DFT results

Task: estimate the r²SCAN+D3(BJ) result for Sn$_{\mathrm{Al}}$ (site 6 of 7) in Al$_7$P$_5$As$_2$ (No. 8) (1 in every 21 substituted) (remark: doubtful).
Answer: substitution energy 2.20 eV

Task: estimate the AM05 result for Pb substituting for Al in hcp Al (P63/mmc) (1 in 48) (remark: doubtful).
Answer: substitution energy 1.46 eV

Q: What does hybrid DFT (HSE06) give for Y$_{\mathrm{La}}$ in ZnLa$_2$BaS$_5$ (No. 140) (1 in every 8 substituted)?
A: The substitution energy is 0.52 eV.

Q: What does DFT (LDA) give for Sb$_{\mathrm{Te}}$ (site 1 of 7) in ordered WS$_{0.25}$Te$_{1.75}$ (No. 156) (1 in every 28 substituted) (remark: doubtful: it includes the strain energy of another functional's geometry)?
A: The substitution energy is 1.15 eV.

Q: What does HSE06+D3(BJ) give for Sn$_{\mathrm{S}}$ in 2H-WS$_2$ (No. 194) (1 in every 16 substituted)?
A: The substitution energy is 3.98 eV.

Q: What does mBEEF give for Ti$_{\mathrm{Al}}$ in NiAs-type AlP (No. 194) (1 in every 18 substituted) (remark: doubtful: it includes the strain energy of another functional's geometry)?
A: The substitution energy is -1.19 eV.

Task: estimate the TM result for Pb$_{\mathrm{Hg}}$ in HgCd$_2$Te$_3$ (No. 9) (1 in every 6 substituted) (remark: doubtful: it includes the strain energy of another functional's geometry).
Answer: substitution energy 0.23 eV

Q: What does DFT (r2SCAN) give for Cd$_{\mathrm{In}}$ in InZn$_2$AgTe$_4$ (No. 121) (1 in every 4 substituted)?
A: The substitution energy is 0.54 eV.